DFT results

Task: estimate the DFT-r2SCAN result for tetragonal MgZrZn2 (P4/mmm).
Answer: avg. Im ε_inter for λ from 800 to 2500 nm 18

Task: estimate the DFT-r2SCAN result for monoclinic Ag2V2O7 (C2/c).
Answer: splitting between the top valence band and the next same-spin band 0.03 eV